{"compound": "Ta6CN5", "space_group": "Amm2", "method": "DFT (PBEsol)", "formation energy per atom [eV per atom]": -1.21}